Calculated properties

Within r2SCAN+rVV10, tetragonal PtBiCl (P4/nmm) is found to have a density of 10.69 g/cm³, an energy above competing phases of 82 meV/atom, a cohesive energy of 3.91 eV/atom and a states at Fermi level of 0.35 per eV per atom.

Within DFT-PBE, tetragonal TaBeLiO$_{4}$ (I$\bar{4}$) is found to have a density of 4.97 g/cm³, an energy above competing phases of 105 meV/atom and a cohesive energy of 6.32 eV/atom.

Within DFT (r2SCAN), MgCuBe (Imma) is found to have a density of 4.22 g/cm³, an energy above competing phases of 22 meV/atom, a cohesive energy of 3.24 eV/atom and a states at Fermi level of 0.26 per eV per atom.

Within r2SCAN+D4, triclinic (C$_{2}$H$_{8}$N)$_{2}$(Br$_{2}$)Br$_{2}$ (P$\bar{1}$) is found to have a density of 2.21 g/cm³ and an energy above competing phases of 94 meV/atom.

hexagonal CaLaO$_{4}$B (P$\bar{6}$2m) was studied in DFT (r2SCAN), where its density equals 4.43 g/cm³, its energy above competing phases equals 74 meV/atom and its cohesive energy equals 6.62 eV/atom.

Within DFT (r2SCAN), CaGa2Ge2O8 (P-1) is found to have a density of 4.59 g/cm³, an energy above competing phases of 84 meV/atom and a cohesive energy of 5.08 eV/atom.

Within DFT (r2SCAN), orthorhombic CdBaS$_{2}$ (Pnma) is found to have a density of 4.77 g/cm³ and a cohesive energy of 3.87 eV/atom.

orthorhombic BeIBr (Pmc2$_{1}$) was studied in rev-vdW-DF2, where its density equals 4.32 g/cm³.

Within DFT (r2SCAN), rhombohedral Au$_{3}$AgY$_{3}$Lu (R$\bar{3}$m) (treated as non-magnetic) is found to have a density of 10.40 g/cm³, a cohesive energy of 4.50 eV/atom and a states at Fermi level of 0.54 per eV per atom.

alpha-bismuth monobromide (C2/m) was studied in r2SCAN+D4, where its density equals 6.75 g/cm³ and its energy above competing phases equals 16 meV/atom.

TlBiF4 (P21/m) was studied in DFT (r2SCAN), where its density equals 8.46 g/cm³, its energy above competing phases equals 11 meV/atom and its cohesive energy equals 3.70 eV/atom.

rhombohedral CoLaO$_{2}$ (R$\bar{3}$m) was studied in DFT-PBE, where its density equals 5.21 g/cm³, its energy above competing phases equals 210 meV/atom and its cohesive energy equals 6.02 eV/atom.